First-principles data

r²SCAN gives rhombohedral Ga2O3 (gallium oxide) [R-3] (external pressure of 6 GPa) a change in volume of -2.984 %. GGA-PBEsol predicts that rhombohedral Sn5SSe3Te [R3m] (external pressure of 4 GPa) has a change in volume of -6.205 %. r²SCAN gives AlN [R3m] (at 2.5 GPa) a change in volume of -1.142 %. GGA-PBEsol gives tetragonal CaCoSb2 [P4/nmm] (external pressure of 6 GPa) a change in volume of -8.613 %. r2SCAN+rVV10 predicts that TiMoReS6 [P3m1] (at 2 GPa) has a change in volume of -3.894 %. HSE06+D3 gives trigonal Ga3AlTeSe3 [P3m1] (external pressure of 3 GPa) a change in volume of -9.175 %. GGA-PBEsol predicts that tetragonal CaCrRh2 [P4/mmm] (external pressure of 6 GPa) has a change in volume of -4.164 %. r²SCAN gives rhombohedral Ta2Co3NiSi6 [R3m] (external pressure of 9 GPa) a change in volume of -4.254 %.